Calculated properties

crystal, symmetry, case, theory, remark, result
ZrNiSi2, Immm, -, r2SCAN meta-GGA, -, distance to the convex hull 43 meV per atom; atomisation energy per atom 5.66 eV/atom; DOS(E_F) 0.28 per eV per atom; bare Sommerfeld coefficient 2.68 mJ/(mol K²); ρ_calc 5.83 g/cc
L21 Fe2NbAl, -, -, r2SCAN meta-GGA, -, C_V at 50 K 6.8 J/(mol K); C_V at 100 K 36.8 J/(mol K); C_V at 200 K 74.0 J/(mol K); C_V at 298 K 86.8 J/(mol K); C_V at 600 K 96.4 J/(mol K); C_V at 1000 K 98.4 J/(mol K)
FeAs2O7, C2, -, r2SCAN+U, -, distance to the convex hull 119 meV per atom; DOS(E_F) 0.17 per eV per atom; bare Sommerfeld coefficient 4.1 mJ/(mol K²); ρ_calc 4.31 g/cc
Ta3NbC2N2, P-6m2, "(11-20) surface, 4.5 Å film", PBEsol+DMFT, -, γ 14.280 mJ/(mol K²)
Cr4Zn2CP, P-3m1, -, PBEsol+DMFT, -, γ 32.872 mJ/(mol K²)
amorphous La39Hf32Al29 oxide, -, -, r2SCAN+rVV10, a learned potential made the glass, vibrational entropy at 300 K 2.51 k_B per atom; E_ZPE 66.8 meV per atom
MnFe2Pt, I-4m2, -, PBEsol+DMFT, not the ground state, γ 52.00 mJ/(mol K²)
HfZrSi2O8, I-4m2, -, r2SCAN meta-GGA, -, C_V at 50 K 17 J/(mol K); C_V at 100 K 67 J/(mol K); C_V at 200 K 150 J/(mol K); C_V at 298 K 198 J/(mol K); C_V at 600 K 262 J/(mol K); C_V at 1000 K 284 J/(mol K)